DFT results

Ta3V8Sn (P3m1) | DFT (r2SCAN) | Ta 5d orbital occupancy per atom: 4.1 | centroid of the occupied Ta 5d PDOS (EF = 0): -1.72 eV | V 3d orbital occupancy per atom: 4.0 | centroid of the occupied V 3d PDOS (EF = 0): -1.42 eV | Sn 5s orbital occupancy per atom: 1.3 | centroid of the occupied Sn 5s PDOS (EF = 0): -8.58 eV
Au₃SnSr (I4mm) | DFT (r2SCAN) | Au 5d orbital occupancy per atom: 9.8 | centroid of the occupied Au 5d PDOS (EF = 0): -4.59 eV | Sn 5s orbital occupancy per atom: 1.6 | centroid of the occupied Sn 5s PDOS (EF = 0): -7.73 eV | Sn 5p orbital occupancy per atom: 3.3 | centroid of the occupied Sn 5p PDOS (EF = 0): -3.17 eV
LiPu₂RbS₄ (Cmcm) | DFT (r2SCAN) | Rb 4p orbital occupancy per atom: 6.0 | band center ε_4p − E_VBM of occupied Rb states: -11.31 eV | Pu 6d orbital occupancy per atom: 2.0 | Pu 5f orbital occupancy per atom: 5.3 | band center ε_5f − E_VBM of occupied Pu states: -1.03 eV | S 3p orbital occupancy per atom: 4.7
AsAu₂KS₄ (I222) | r2SCAN+rVV10 | K 3p orbital occupancy per atom: 6.0 | band center ε_3p − E_VBM of occupied K states: -13.64 eV | Au 5d orbital occupancy per atom: 9.6 | band center ε_5d − E_VBM of occupied Au states: -3.40 eV | As 4s orbital occupancy per atom: 1.4 | band center ε_4s − E_VBM of occupied As states: -13.51 eV